{"formula": "MnSbO4", "sg": "Cmmm", "xc": "r2SCAN+U", "magnetic moment per atom [μB per atom]": 0.00}
{"formula": "Cs2LaUS4", "sg": "P2/m", "xc": "r2SCAN+rVV10", "magnetic moment per atom [μB per atom]": 0.38}